* monoclinic NaSr2Ni2O6 (C2/c): r2SCAN+U total spin moment per formula unit 0.00 μB
* SrFe4P12 skutterudite: r²SCAN M_tot per f.u. 1.61 μB
* WZ indium arsenide: HSE06+D3 magnetic moment 0.00 μB/formula unit
* tetragonal Ti2AuAg3 (P4mm): r²SCAN (remark: another spin order may be lower) net magnetic moment 1.34 μB per formula unit
* rock-salt YN (Fm-3m): r2SCANh magnetic moment 0.00 μB/formula unit
* orthorhombic Ag2BaGeSe4 (I222): r²SCAN total magnetic moment 0.00 μB per formula unit
* monoclinic AuAl31Bi16Sb16 (C2): r2SCAN+rVV10 total spin moment 0.00 μB per formula unit
* SrBeO2 (P3121): r²SCAN magnetic moment per formula unit 0.00 μB
* rhombohedral Ca4ZnSe5 (R3m): HSEsol total spin moment per formula unit 0.00 μB
* SrLaFe2O5 (Pmc21): PBE+U (remark: another spin order may be lower) total spin moment per formula unit 1.00 μB
* monoclinic KCu2Mg2V3O12 (C2/c): r2SCAN+U magnetic moment 0.00 μB/formula unit
* rhombohedral ScSbO3 (R3m): r²SCAN magnetic moment 0.00 μB/formula unit
* Sc2MnRu3 (P-3m1): rVV10+SOC (remark: another spin order may be lower) total magnetic moment 2.26 μB per formula unit
* cubic Sc7ZrN8 (Fm-3m): r²SCAN net magnetic moment 0.00 μB/formula unit
* rutile SnO2 (P42/mnm): r²SCAN net magnetic moment 0.00 μB/formula unit
* τ-manganese aluminum: r²SCAN (remark: other calculations of this phase find no net moment) net magnetic moment 2.66 μB per formula unit
* monoclinic Cu2HgSiTeS3 (Cm): r²SCAN total magnetic moment 0.00 μB per formula unit
* monoclinic Ag2InI5 (C2): r²SCAN net magnetic moment 0.00 μB/formula unit
* BaTiRuO6 (P-31c): optPBE-vdW (remark: another spin order may be lower) total spin moment per formula unit 2.00 μB
* tetragonal Mg3ZrCu2Hg2 (P4mm): r²SCAN net moment per formula unit 0.00 μB
* monoclinic HfCr2TiN2 (Pm): r²SCAN (remark: another spin order may be lower) net moment 2.09 μB/formula unit
* tetragonal GdBi2O4I (P4/mmm): r²SCAN net magnetic moment 0.00 μB/formula unit
* orthorhombic Cs4TiSiAs4 (I222): r2SCAN+rVV10 total magnetic moment 0.00 μB/formula unit
* hexagonal tin monosulfide (SnS) (P63mc): r2SCAN+rVV10 net magnetic moment 0.00 μB per formula unit
* orthorhombic TaVO4 (Cmmm): PBEsol (remark: other calculations of this phase find no net moment) magnetic moment 1.95 μB per formula unit
* TiNi2Cu (Pmmn): r²SCAN total magnetic moment 0.00 μB per formula unit
* monoclinic mercury indium selenide (HgIn2Se4) (C2/m): HSE06+D3 net magnetic moment 0.00 μB per formula unit
* TiFe2In (P4/mmm): LDA (VWN) magnetic moment 0.96 μB/formula unit
* tetragonal Ti5CN4 (I4/m): r²SCAN total magnetic moment per formula unit 0.00 μB
* orthorhombic V5Ru6Pd (Immm): r²SCAN magnetic moment 1.58 μB/formula unit
* monoclinic Zn2WO4 (C2/c): r²SCAN magnetic moment 0.00 μB per formula unit
* rhombohedral La2Rh7 (R-3m): r²SCAN net moment 0.00 μB/formula unit